1. cubic Cd2Re2O7 (space group Fd-3m, no. 227): HSEsol spin magnetic moment μS on the rhenium atom 0.94 Bohr magnetons